DFT results

Ag2ZnSiS4 (Pmn21)
functional: r2SCAN
volume of the conventional unit cell (16 atoms): 332.3 Å³
volume per atom: 20.77 Å³

Pt11GaS24 (R-3)
functional: rev-vdW-DF2
volume of the conventional unit cell (hexagonal axes): 1949 Å³
number of formula units Z: 3

cubic intermetallic MgLuScIn (F-43m)
functional: r2SCAN
cell volume V (16 atoms): 375.7 Å³

tetragonal MgO5Te2 (P42/nbc)
functional: r2SCAN
volume of the unit cell (Z = 8): 952.3 Å³